DFT results

1. cubic Hf3InN (Pm-3m), with the lattice vectors of Ti3InN: DFT-r2SCAN lowest optical phonon frequency at Γ (imaginary shown as negative) 80.04 1/cm
2. trigonal NaLiCdTe2 (P3m1): DFT-HSE06 theoretical E_gap 1.86 eV